Simulation summary

PBEsol+DMFT predicts that TaPd2Zn [P4/mmm] has a Sommerfeld constant of 3.944 mJ/(mol K²).

r2SCAN meta-GGA gives cubic HfNiPtIn [F-43m, #216] a distance to the convex hull of 80 meV/atom, an E_coh of 5.44 eV atom⁻¹, a N(E_F) of 0.58 per eV per atom, a bare electronic specific heat coefficient γ of 5.44 mJ/(mol K²), a crystallographic density D_x of 13.69 g/cm^3 and a formation energy with SOC of -0.663 eV atom⁻¹.

r2SCAN meta-GGA gives perovskite CaTcO₃ a heat capacity at constant volume (50 K) of 10.0 J/(mol K), a heat capacity at constant volume (100 K) of 37.5 J/(mol K), a heat capacity at constant volume (200 K) of 78.0 J/(mol K), a heat capacity at constant volume (298 K) of 97.5 J/(mol K), a heat capacity at constant volume (600 K) of 116.5 J/(mol K) and a heat capacity at constant volume (1000 K) of 121.5 J/(mol K).

r2SCAN meta-GGA gives rhombohedral Sr₄Pt₂Cu [R-3m, #166] a distance to the convex hull of 92 meV/atom, an E_coh of 3.73 eV atom⁻¹, a N(E_F) of 0.61 per eV per atom, a bare electronic specific heat coefficient γ of 10.01 mJ/(mol K²), a crystallographic density D_x of 6.70 g/cm^3 and a formation energy with SOC of -0.487 eV atom⁻¹.

r2SCAN meta-GGA predicts that WMo3 [Fm-3m] has a 50 K vibrational entropy of 5.6 J/(mol K), a 100 K vibrational entropy of 30.4 J/(mol K), a 200 K vibrational entropy of 80.4 J/(mol K), a 298 K vibrational entropy of 116.0 J/(mol K), a 600 K vibrational entropy of 183.2 J/(mol K) and a 1000 K vibrational entropy of 233.6 J/(mol K).

r2SCAN meta-GGA predicts that monoclinic MgZn₅Ga₆ [P2/m, #10] has a distance to the convex hull of 109 meV/atom, an E_coh of 2.11 eV atom⁻¹, a N(E_F) of 0.32 per eV per atom, a bare electronic specific heat coefficient γ of 9.1 mJ/(mol K²) and a crystallographic density D_x of 6.56 g/cm^3.

r2SCAN meta-GGA predicts that SrW6S8 [R-3] has a distance to the convex hull of 131 meV/atom, an E_coh of 5.71 eV atom⁻¹, a N(E_F) of 0.60 per eV per atom, a bare electronic specific heat coefficient γ of 21.3 mJ/(mol K²), a crystallographic density D_x of 8.32 g/cm^3 and a formation energy with SOC of -0.811 eV atom⁻¹.

r2SCAN meta-GGA gives cubic Zr₄Sb₃ [I-43d, #220] a distance to the convex hull of 41 meV/atom, an E_coh of 5.13 eV atom⁻¹, a N(E_F) of 0.72 per eV per atom, a bare electronic specific heat coefficient γ of 11.90 mJ/(mol K²), a crystallographic density D_x of 7.52 g/cm^3 and a formation energy with SOC of -0.788 eV atom⁻¹.

PBEsol+DMFT gives trigonal NiAu₂AgIn [P3m1, #156] a Sommerfeld constant of 7.595 mJ/(mol K²).

r2SCAN meta-GGA predicts that rhombohedral Ca₃Lu₄O₉ [R3, #146] has a 50 K vibrational entropy of 27 J/(mol K), a 100 K vibrational entropy of 101 J/(mol K), a 200 K vibrational entropy of 250 J/(mol K), a 298 K vibrational entropy of 371 J/(mol K), a 600 K vibrational entropy of 622 J/(mol K) and a 1000 K vibrational entropy of 819 J/(mol K).

r2SCAN+rVV10 gives monoclinic Sr₄Pd₂Bi₅ [P2/m, #10] a distance to the convex hull of 82 meV/atom, an E_coh of 3.44 eV atom⁻¹, a N(E_F) of 0.39 per eV per atom, a bare electronic specific heat coefficient γ of 10.0 mJ/(mol K²), a crystallographic density D_x of 7.75 g/cm^3 and a formation energy with SOC of -0.763 eV atom⁻¹.

r2SCAN meta-GGA gives full-Heusler Ru₂VSi a distance to the convex hull of 0.0 meV/atom, an E_coh of 6.13 eV atom⁻¹, a N(E_F) of 0.51 per eV per atom, a bare electronic specific heat coefficient γ of 4.84 mJ/(mol K²) and a crystallographic density D_x of 9.11 g/cm^3.

r2SCAN+rVV10 gives orthorhombic NiTiTe₂ [Cmce, #64] a distance to the convex hull of 0.0 meV/atom, an E_coh of 4.38 eV atom⁻¹, a N(E_F) of 0.26 per eV per atom, a bare electronic specific heat coefficient γ of 2.44 mJ/(mol K²), a crystallographic density D_x of 6.63 g/cm^3 and a formation energy with SOC of -0.666 eV atom⁻¹.

r2SCAN+rVV10, harmonic, at constant volume predicts that orthorhombic KZr₂Se₄ [Cmcm, #63] has a r2SCAN harmonic phonon heat capacity at 298 K of 167.3 J/(mol K).

r2SCAN meta-GGA gives orthorhombic Na₃PtH₄ [Cmcm, #63] a distance to the convex hull of 5 meV/atom, an E_coh of 2.67 eV atom⁻¹, a N(E_F) of 0.10 per eV per atom, a bare electronic specific heat coefficient γ of 1.92 mJ/(mol K²), a crystallographic density D_x of 3.93 g/cm^3 and a formation energy with SOC of -0.383 eV atom⁻¹.

r2SCAN+rVV10 predicts that Al₃₆.₁Si₅.₃Hf₂.₆O₂₈N₂₈ glass (remark: a learned potential made the glass) has a phonon entropy at 300 K of 1.53 k_B per atom and a zero-point energy of 93.4 meV/atom.

r2SCAN meta-GGA gives BaPrMn2O5 [P4/mmm] a distance to the convex hull of 0.0 meV/atom, a N(E_F) of 0.08 per eV per atom, a bare electronic specific heat coefficient γ of 1.80 mJ/(mol K²), a crystallographic density D_x of 6.41 g/cm^3 and a total mag. moment w/o 4f contribution of 0.00 μB per formula unit.

r2SCAN meta-GGA gives rhombohedral Mg₄Au₂Ge [R-3m, #166] a distance to the convex hull of 103 meV/atom, an E_coh of 2.91 eV atom⁻¹, a N(E_F) of 0.27 per eV per atom, a bare electronic specific heat coefficient γ of 4.55 mJ/(mol K²), a crystallographic density D_x of 6.77 g/cm^3 and a formation energy with SOC of -0.406 eV atom⁻¹.

r2SCAN meta-GGA predicts that orthorhombic CuAgZn₃ [Pnma, #62] has a distance to the convex hull of 55 meV/atom, an E_coh of 2.27 eV atom⁻¹, a N(E_F) of 0.22 per eV per atom, a bare electronic specific heat coefficient γ of 2.55 mJ/(mol K²) and a crystallographic density D_x of 8.70 g/cm^3.

r2SCAN meta-GGA gives trigonal LaRhTeO₆ [P-31c, #163] a heat capacity at constant volume (50 K) of 27.9 J/(mol K), a heat capacity at constant volume (100 K) of 67.5 J/(mol K), a heat capacity at constant volume (200 K) of 130.5 J/(mol K), a heat capacity at constant volume (298 K) of 167.4 J/(mol K), a heat capacity at constant volume (600 K) of 207.0 J/(mol K) and a heat capacity at constant volume (1000 K) of 217.8 J/(mol K).

a learned potential, harmonic, at constant volume, without any electrons' part, on a structure that the potential relaxed and DFT didn't gives Co21Cu6Al25Ge2 [R-3m] a harmonic vibrational heat capacity at T = 298 K using a machine-learning force field (MLFF) of 1188 J/(mol K).

r2SCAN meta-GGA predicts that orthorhombic Sc₂ZnGa₅ [Pbam, #55] has a distance to the convex hull of 0.0 meV/atom, an E_coh of 3.48 eV atom⁻¹, a N(E_F) of 0.30 per eV per atom, a bare electronic specific heat coefficient γ of 5.68 mJ/(mol K²) and a crystallographic density D_x of 6.30 g/cm^3.

DFT (PBEsol) gives Zr2S [P63/mmc] a lowest zone-center optical phonon frequency (negative if imaginary) of 77.85 cm-1, a mean coefficient of linear thermal expansion at T = 300 K of 6.194 10⁻⁶/K, a linear thermal expansion coefficient perpendicular to the c axis at 300 K of 5.015 10⁻⁶/K, a linear thermal expansion coefficient parallel to the c axis at 300 K of 8.551 10⁻⁶/K, a heat-capacity-weighted average of the mode Grüneisen parameters at 300 K of 1.206 and a heat capacity C_p at 300 K of 70.20 J/(mol K).

PET-OMAD-S (machine-learned potential) predicts that pseudocubic Si₃P₄ [P-43m, #215] has a lowest zone-center optical phonon frequency (negative if imaginary) of 148.2 cm-1, a mean coefficient of linear thermal expansion at T = 300 K of 4.482 10⁻⁶/K, a heat-capacity-weighted average of the mode Grüneisen parameters at 300 K of 0.521, a heat capacity C_p at 300 K of 144.20 J/(mol K) and a third-law entropy at 298.15 K of 148.75 J/(mol K).